PBEsol predicts that Hf2Zr2CN3 (P3m1) has a cell volume V (8 atoms) of 94.49 Å³.
PET-OMAD-S (machine-learned potential) gives Nb3Pb (Pm-3m) a conventional cell volume (4 atoms) of 74.76 Å³ and a volume per atom of 18.69 Å³.